DFT results

We ran r2SCAN + SOC on TiNi5Pt6 in Cmmm, orthorhombic and found that its magnetic anisotropy constant K is 2.37 MJ/m³, its E_MAE is 0.48 meV per magnetic atom, its μ₀H_K is 16 T, its dimensionless magnetic hardness (κ) is 4.64, its theoretical maximum energy product is 28 kJ/m³ and its magnetic polarization J (spin only) is 0.37 T.

We ran r2SCAN on CrFe in Cmme, orthorhombic (remark: metallic, and in good metals electrons carry most of the heat) and found that its K/μ is 1.97, its compressional wave velocity is 6.78 km s⁻¹, its transverse sound velocity is 3.73 km s⁻¹, its average elastic wave velocity v_m is 4.16 km s⁻¹, its T_D is 550 K and its lower limit of lattice thermal conductivity is 1.6 W m⁻¹ K⁻¹.

When CsLiTeBr6 in P312 is calculated with PBEsol, the G_Hill is 4.51 GPa, the modulus of elasticity (Hill average) is 11.92 GPa, the elastic constant C11 is 19.21 GPa, the elastic constant C12 is 8.26 GPa, the elastic constant C13 is 8.13 GPa and the elastic constant C33 is 14.38 GPa.

We ran r2SCAN with HSE06 band edges on Mn on Ta's site in NaTa3O8 in Ibam (site 8j at 0.24 0.26 0, in the growth that favours it most) and found that its defect formation energy at the valence band maximum (q = 0) is 2.29 eV, its defect formation energy at the valence band maximum (q = -1) is 3.50 eV, its defect formation energy at the valence band maximum (q = -2) is 6.04 eV and its defect formation energy at the valence band maximum (q = -3) is 9.67 eV.

We ran LDA on BS in P-3m1 and found that its G_Hill is 40.34 GPa, its modulus of elasticity (Hill average) is 97.34 GPa, its elastic constant C11 is 310.7 GPa, its elastic constant C12 is 35.82 GPa and its elastic constant C13 is 9.70 GPa.

We ran r2SCAN on Pb3CdSe4 in C2/m, monoclinic (-2.25% biaxial strain parallel to (010), zero out-of-plane strain) and found that its wavenumber of the lowest-lying optical phonon at the Brillouin zone centre (negative if imaginary) is 48.76 1/cm.

When PdAg2 in I4/mmm is calculated with r2SCAN, the volume per atom is 16.4 Å3/atom.

When (H5O2)2(SO4) in P-421c, tetragonal is calculated with r2SCAN+rVV10, the S-site V_zz is 0.114 ×10²¹ V/m², the EFG asymmetry parameter η at the S site is 0.00, the S quadrupolar coupling constant C_Q (absolute value) is 0.192 MHz and the highest ν_NQR(S) is 0.096 MHz.

We ran r2SCAN on Mg3NiAg2In3 in P-62m, hexagonal and found that its Ni 3d PDOS per atom integrated over occupied states is 9.0, its centroid of the occupied Ni 3d PDOS (E_F = 0) is -1.65 eV, its Ag 4d PDOS per atom integrated over occupied states is 9.8, its centroid of the occupied Ag 4d PDOS (E_F = 0) is -5.45 eV, its In 5s PDOS per atom integrated over occupied states is 1.4 and its centroid of the occupied In 5s PDOS (E_F = 0) is -5.73 eV.

We ran r2SCAN on Cu2HgGeS3Se in Cm and found that its mean separation ⟨d⟩ between sulfur and its 4 closest neighbors is 2.357 Å.

We ran LDA on ruthenium replacing palladium in Cu3Au-type PdCu3 (1 of 8 replaced) and found that its DOS near E_F (about ±0.4 eV) is 0.522 states/eV per atom.

We ran r2SCAN+rVV10 on a Nb(110)/tetragonal zirconia-structured ZrO2(001) stack and found that its interlayer distance at the interface is 1.40 Å.

We ran r2SCAN with HSE06 band edges on a Pt2Ga3 contact on c-BN(110) (remark: this method failed its lab check) and found that its Schottky barrier Φ_n is 2.43 eV and its Schottky barrier Φ_p is 3.35 eV.

We ran r2SCAN on Dy3TaO7 in C2221 and found that its stiffness matrix element C11 is 191 GPa, its stiffness matrix element C12 is 82.7 GPa, its stiffness matrix element C13 is 113 GPa, its stiffness matrix element C22 is 305 GPa, its stiffness matrix element C23 is 117 GPa and its stiffness matrix element C33 is 328 GPa.

When InVBr2F in P4/mmm is calculated with r2SCAN + SOC, the orbital moment per V atom (M ∥ c) is -0.015 μ_B and the vanadium orbital moment m_orb for S ∥ a is -0.023 μ_B.

When Sc6GaS5 in C2/m, monoclinic is calculated with r2SCAN, the real part of the dielectric function at 633 nm is 0.19 and the ε_2 at 633 nm is 12.